{"compound": "Cu2Au5Hg", "space_group": "I4/mmm, no. 139", "method": "GGA-PBEsol", "mean atomic volume [Å³ per atom]": 16.1}
{"compound": "Pb5Se4Te", "space_group": "R-3m", "system": "at 4 GPa", "method": "HSE", "mean atomic volume [Å³ per atom]": 28.3}